First-principles data

Ru3ZnSi2 in P4/mmm (at 3 GPa) was studied in DFT (r2SCAN), where its (V − V0)/V0 equals -1.206 %.

Within DFT (r2SCAN), hafnium titanium niobium nitride (HfTiNbN3) in I4mm, no. 107 (at 3 GPa) is found to have a (V − V0)/V0 of -1.052 %.

Within DFT (r2SCAN), chalcopyrite silver aluminum diselenide (at 0.5 GPa) is found to have a (V − V0)/V0 of -0.825 %.

Ru5Pt2Si2Ge2 in P3m1 (at 15 GPa) was studied in DFT (r2SCAN), where its (V − V0)/V0 equals -6.021 %.

Within DFT-PBEsol, barium titanium sulfide (Ba3Ti2S7) in I4/mmm, no. 139 (at 0.5 GPa) is found to have a (V − V0)/V0 of -0.726 %.